Calculated properties

CaSb3 (C2/m) | r²SCAN+rVV10 | absorption cross section per unit volume of a small sphere in water from 400 to 700 nm 9.8 μm²/μm³ | absorption cross section per unit volume of a small sphere in water from 700 to 1350 nm 2.8 μm²/μm³
Al3Pd2Ca (P6/mmm) | DFT (r2SCAN) | absorption cross section per unit volume of a small sphere in water from 400 to 700 nm 31 μm²/μm³ | absorption cross section per unit volume of a small sphere in water from 700 to 1350 nm 4.2 μm²/μm³
Ga4Pd7Y3 (C2/m) | DFT (r2SCAN) | absorption cross section per unit volume of a small sphere in water from 400 to 700 nm 18 μm²/μm³ | absorption cross section per unit volume of a small sphere in water from 700 to 1350 nm 5.3 μm²/μm³
RhSr2As2 (C2/m) | r²SCAN+rVV10 | absorption cross section per unit volume of a small sphere in water from 400 to 700 nm 22 μm²/μm³ | absorption cross section per unit volume of a small sphere in water from 700 to 1350 nm 9.2 μm²/μm³
Bi2IrZr6 (P-62m) | DFT (r2SCAN) | absorption cross section per unit volume of a small sphere in water from 400 to 700 nm 15 μm²/μm³ | absorption cross section per unit volume of a small sphere in water from 700 to 1350 nm 4.5 μm²/μm³
Pt2HfMg3 (Pmc2_1) | DFT (r2SCAN) | absorption cross section per unit volume of a small sphere in water from 400 to 700 nm 20 μm²/μm³ | absorption cross section per unit volume of a small sphere in water from 700 to 1350 nm 4.7 μm²/μm³
Y4NiCu3 (Pmm2) | DFT (r2SCAN) | absorption cross section per unit volume of a small sphere in water from 400 to 700 nm 25 μm²/μm³ | absorption cross section per unit volume of a small sphere in water from 700 to 1350 nm 5.9 μm²/μm³
CuPd4Mg3 (R-3m) | DFT (r2SCAN) | absorption cross section per unit volume of a small sphere in water from 400 to 700 nm 26 μm²/μm³ | absorption cross section per unit volume of a small sphere in water from 700 to 1350 nm 5.2 μm²/μm³
GaFeNb (Imma) | DFT (r2SCAN) | absorption cross section per unit volume of a small sphere in water from 400 to 700 nm 13 μm²/μm³ | absorption cross section per unit volume of a small sphere in water from 700 to 1350 nm 4.5 μm²/μm³
Mo2Ga (I4/mmm) | DFT (r2SCAN) | absorption cross section per unit volume of a small sphere in water from 400 to 700 nm 7.2 μm²/μm³ | absorption cross section per unit volume of a small sphere in water from 700 to 1350 nm 4.3 μm²/μm³
Pt5Pd2Zr (I4/mmm) | DFT (r2SCAN) | absorption cross section per unit volume of a small sphere in water from 400 to 700 nm 13 μm²/μm³ | absorption cross section per unit volume of a small sphere in water from 700 to 1350 nm 3.0 μm²/μm³
Ta2Mn (Cmcm) | DFT (r2SCAN) | absorption cross section per unit volume of a small sphere in water from 400 to 700 nm 9.0 μm²/μm³ | absorption cross section per unit volume of a small sphere in water from 700 to 1350 nm 3.3 μm²/μm³
Ga3In4Ba (P4/mmm) | DFT (r2SCAN) | absorption cross section per unit volume of a small sphere in water from 400 to 700 nm 9.8 μm²/μm³ | absorption cross section per unit volume of a small sphere in water from 700 to 1350 nm 4.0 μm²/μm³
GaNiLaN (P4/nmm) | DFT (r2SCAN) | absorption cross section per unit volume of a small sphere in water from 400 to 700 nm 17 μm²/μm³ | absorption cross section per unit volume of a small sphere in water from 700 to 1350 nm 12 μm²/μm³
Co2Ni3 (R-3m) | DFT (r2SCAN) | absorption cross section per unit volume of a small sphere in water from 400 to 700 nm 13 μm²/μm³ | absorption cross section per unit volume of a small sphere in water from 700 to 1350 nm 3.4 μm²/μm³
Ta5GeSi2 (I4/mcm) | DFT (r2SCAN) | absorption cross section per unit volume of a small sphere in water from 400 to 700 nm 15 μm²/μm³ | absorption cross section per unit volume of a small sphere in water from 700 to 1350 nm 5.1 μm²/μm³
Zn16NiZr2 (R3m) | DFT (r2SCAN) | absorption cross section per unit volume of a small sphere in water from 400 to 700 nm 11 μm²/μm³ | absorption cross section per unit volume of a small sphere in water from 700 to 1350 nm 5.3 μm²/μm³
Nb2SnAgS4 (P-3m1) | DFT (r2SCAN) | absorption cross section per unit volume of a small sphere in water from 400 to 700 nm 13 μm²/μm³ | absorption cross section per unit volume of a small sphere in water from 700 to 1350 nm 6.8 μm²/μm³
LaRh4Sn6 (I-42m) | DFT (r2SCAN) | absorption cross section per unit volume of a small sphere in water from 400 to 700 nm 11 μm²/μm³ | absorption cross section per unit volume of a small sphere in water from 700 to 1350 nm 4.3 μm²/μm³
Nb2S (C2/m) | DFT (r2SCAN) | absorption cross section per unit volume of a small sphere in water from 400 to 700 nm 14 μm²/μm³ | absorption cross section per unit volume of a small sphere in water from 700 to 1350 nm 4.4 μm²/μm³
ZnNiHf4 (P4/mcc) | DFT (r2SCAN) | absorption cross section per unit volume of a small sphere in water from 400 to 700 nm 20 μm²/μm³ | absorption cross section per unit volume of a small sphere in water from 700 to 1350 nm 5.0 μm²/μm³
ZnY4S2 (Cmcm) | DFT (r2SCAN) | absorption cross section per unit volume of a small sphere in water from 400 to 700 nm 25 μm²/μm³ | absorption cross section per unit volume of a small sphere in water from 700 to 1350 nm 8.6 μm²/μm³
YBaTe2 (R-3m) | r²SCAN+rVV10 | absorption cross section per unit volume of a small sphere in water from 400 to 700 nm 5.5 μm²/μm³ | absorption cross section per unit volume of a small sphere in water from 700 to 1350 nm 27 μm²/μm³
Ba3Mg7In2 (P2/m) | DFT (r2SCAN) | absorption cross section per unit volume of a small sphere in water from 400 to 700 nm 24 μm²/μm³ | absorption cross section per unit volume of a small sphere in water from 700 to 1350 nm 6.5 μm²/μm³